Computed values

When Zr₂Cu₂Ga₃ in Cmcm, #63 is calculated with r2SCAN, the nearest neighbours (Cu–Ga) is 2.38 Å and the nearest neighbours (Zr–Ga) is 2.85 Å. When LiCuF₃ in Cc, #9 is calculated with r2SCAN, the nearest neighbours (Cu–F) is 1.88 Å and the nearest neighbours (Li–F) is 1.90 Å.